We ran LDA on MnP-type PdSi (Pnma) and found that its total magnetic moment per atom is 0.00 Bohr magnetons per atom. We ran r2SCAN on CuNi2B2 (P4/mbm) and found that its lightness (L*) is 74, its CIELAB red-green coordinate a* is -1, its colour coordinate b* is -1 and its CIELAB chroma C* is 1. When Si$_2$Se$_3$ (#162) (constrained to the Si$_2$Te$_3$ lattice) is calculated with LDA (VWN), the calculated VBM–CBM gap is 0.00 eV. When Ga2TeS2 (I41md) is calculated with r2SCAN+rVV10, the volumetric mass density is 4.32 g/cc, the formation energy with respect to competing phases is -18 meV per atom and the atomisation energy per atom is 3.61 eV/atom. We ran r2SCAN+rVV10 on AgBeCl$_3$ (#14) and found that its nearest-neighbour Be–Cl distance is 1.97 Å and its nearest-neighbour Ag–Cl distance is 2.55 Å. We ran r2SCAN+rVV10 on Pa-3 PtAs2(110) on P31c Ge3N4(10-10) and found that its work of separation W$_{sep}$ is 2.07 J m⁻², its shortest interatomic distance across the interface is 1.80 Å and its interface dipole is -0.132 eV. We ran r2SCAN+U on WP$_4$O$_{12}$ (#12) and found that its ΔE$_f$ is -2.24 eV/atom. We ran HSE06 on AuTeSe (P2/c) and found that its calculated E$_{gap}$ with SO coupling is 0.00 eV. We ran PBEsol on CaLaPb$_6$ (#225) and found that its density of states within about 0.4 eV of the Fermi energy is 0.509 states/eV per atom, its modulus of rigidity (Hill average) is 20.19 GPa, its VRH-averaged elastic modulus E is 53.31 GPa, its ω$_{max}$(Γ) of the simulation cell is 152.3 cm^-1, its Poisson's ratio (Voigt–Reuss–Hill average) is 0.320 and its v$_L$ (polycrystal) is 2.735 km s⁻¹. We ran r2SCAN on NiSi$_{64}$ (#166) and found that its hydrostatic pressure coefficient of the energy gap is -15.6 meV/GPa, its calculated volume deformation potential of the band gap a$_V$ is 1.52 eV and its bulk modulus is 97.6 GPa. We ran TASK on Rb$_2$CaThSe$_4$ (#10) and found that its average electron effective mass is 1.26 m_e. We ran r2SCAN+rVV10 on GePSe (#52) and found that its m$_e$*[001] is 0.79 m_e, its effective mass of electrons along the crystallographic b axis is 0.90 m_e and its electron effective mass m$_e$* along the a direction is 0.97 m_e. We ran r2SCAN+rVV10 on LuScO$_2$I$_2$ (#12) and found that its average Bader volume of Lu is 13.1 Å3, its average Bader volume of Sc is 9.7 Å3, its average Bader volume of O is 13.1 Å3 and its average Bader volume of I is 45.6 Å3. We ran HSE06 on CoAuBi$_3$ (#11) (under biaxial strain of +2% in the (001) plane) and found that its calculated VBM–CBM gap is 0.00 eV. We ran r2SCAN on rhombohedral silver bismuth selenide and found that its Frohlich constant for electrons is 0.520, its polaronic binding energy of a conduction electron is 8.9 meV, its electron polaron mass is 0.20 m_e, its Fröhlich electron-phonon coupling parameter for holes is 0.649, its hole-polaron binding energy E$_b$ is 11 meV and its polaronic hole mass is 0.29 m_e. We ran r2SCAN+rVV10 on molybdenum(VI) tetrachloride oxide (MoOCl$_4$) (#79) and found that its modulus of rigidity (Hill average) is 10.76 GPa, its VRH-averaged elastic modulus E is 26.26 GPa, its single-crystal elastic constant C11 is 20.95 GPa, its single-crystal elastic constant C12 is 10.46 GPa and its single-crystal elastic constant C13 is 9.36 GPa. We ran r2SCAN on MnAl$_2$Se$_2$S$_2$ (#5) and found that its energy above hull (E$_{hull}$) is 5 meV per atom, its atomisation energy per atom is 4.17 eV/atom and its volumetric mass density is 3.35 g/cc. We ran r2SCAN on LiCrAsO (#51) and found that its Re(ε) at 633 nm is 8.4 and its optical dielectric constant (imaginary part, 633 nm) is 6.6. We ran r2SCAN+rVV10 on AgCu$_2$GaTe$_4$ (#121) and found that its interband contribution to ε$_2$ at 0.5 eV is 28, its interband contribution to ε$_2$ at 0.75 eV is 22, its interband contribution to ε$_2$ at 1 eV is 9.7, its interband contribution to ε$_2$ at 1.25 eV is 4.8, its interband contribution to ε$_2$ at 1.5 eV is 2.7 and its interband contribution to ε$_2$ at 2 eV is 0.78. When C$_{18}$H$_{14}$N$_4$O$_2$ (#2) is calculated with r2SCAN+rVV10, the energy above hull (E$_{hull}$) is 203 meV per atom, the atomisation energy per atom is 5.27 eV/atom and the volumetric mass density is 1.55 g/cc. When Cu$_2$CdGeSe$_2$Te$_2$ (#1) (ordered P1 structure with 50% unlike-atom pairs) is calculated with PBEsol, the ΔE$_f$ is -0.16 eV/atom. When ZnS (100) [F-43m] covered by Cu$_3$Au (100) [Pm-3m], coincidence cell 2 is calculated with r2SCAN+rVV10, the shortest interatomic distance across the interface is 2.29 Å and the interface dipole is -1.90 eV. When PbAlAsO$_6$ (#149) is calculated with DD-r2SCANH with spin-orbit coupling, the excess of the smallest direct bandgap over the fundamental bandgap at the DD-r2SCANH level is 0.11 eV. We ran PBEsol+D3(BJ) on NaBaBi (F-43m) and found that its Poisson's ratio (Voigt–Reuss–Hill average) is 0.333, its v$_L$ (polycrystal) is 2.665 km s⁻¹, its v$_t$ (polycrystal) is 1.334 km s⁻¹ and its Debye temperature from elastic constants is 130.5 K.